Task: estimate the r2SCAN result for BaSrPdAu (space group #216).
Answer: Fermi-level density of states 0.55 per eV per atom

Task: estimate the r2SCAN result for LaCu₂Ag₂ (space group #139).
Answer: Fermi-level density of states 0.44 per eV per atom

Q: What does r2SCAN+rVV10 give for Sr₂AuBi₂ (space group #12)?
A: The Fermi-level density of states is 0.13 per eV per atom.

Q: What does r2SCAN give for Ba₂Au₃Ga₄Bi (space group #115)?
A: The Fermi-level density of states is 0.33 per eV per atom.

Task: estimate the r2SCAN result for Pd6GaAl2 (space group P42/mnm).
Answer: Fermi-level density of states 0.33 per eV per atom

Task: estimate the r2SCAN result for Mg₂RhIn₃ (space group #51).
Answer: Fermi-level density of states 0.31 per eV per atom

Task: estimate the r2SCAN+U result for paramontroseite vanadium dioxide.
Answer: Fermi-level density of states 0.073 per eV per atom

Task: estimate the r2SCAN+U result for hexavanadium tridecaoxide (V₆O₁₃) (space group #8).
Answer: Fermi-level density of states 0.062 per eV per atom

Task: estimate the r2SCAN result for MoPt₁₄Cu (space group #123).
Answer: Fermi-level density of states 1.16 per eV per atom

Task: estimate the r2SCAN result for Y₂PdPt₅ (space group #55).
Answer: Fermi-level density of states 0.61 per eV per atom

Task: estimate the r2SCAN result for Tm₄Ni₂InGe₄ (space group #12).
Answer: Fermi-level density of states 0.28 per eV per atom

Task: estimate the r2SCAN result for Ir₄Al₈B (space group #142).
Answer: Fermi-level density of states 0.32 per eV per atom

Task: estimate the r2SCAN result for Ag₄S₂F₃ (space group #15).
Answer: Fermi-level density of states 0.26 per eV per atom

Task: estimate the r2SCAN result for yttrium iridate (Y₂Ir₂O₇) (space group #227).
Answer: Fermi-level density of states 0.25 per eV per atom

Task: estimate the r2SCAN result for Sc₃Bi (space group #139).
Answer: Fermi-level density of states 0.54 per eV per atom

Q: What does r2SCAN give for ZrIn (space group #141)?
A: The Fermi-level density of states is 0.40 per eV per atom.

Task: estimate the r2SCAN result for V2RhPd (space group P4/mmm).
Answer: Fermi-level density of states 0.67 per eV per atom

Task: estimate the r2SCAN result for MnRh₄Ge₂ (space group #166).
Answer: Fermi-level density of states 0.32 per eV per atom

Task: estimate the r2SCAN result for FeNi₂Pd₆ (space group #147).
Answer: Fermi-level density of states 0.67 per eV per atom

Task: estimate the r2SCAN result for LaScAg2 (space group P4/mmm).
Answer: Fermi-level density of states 0.81 per eV per atom

Task: estimate the r2SCAN result for Cu₂Au₂Ge (space group #12).
Answer: Fermi-level density of states 0.26 per eV per atom

Q: What does r2SCAN give for SrPdAl (space group #62)?
A: The Fermi-level density of states is 0.46 per eV per atom.

Q: What does r2SCAN give for Zr₃NbCu₂ (space group #123)?
A: The Fermi-level density of states is 1.00 per eV per atom.

Q: What does r2SCAN give for HfNiPtAl (space group #216)?
A: The Fermi-level density of states is 0.58 per eV per atom.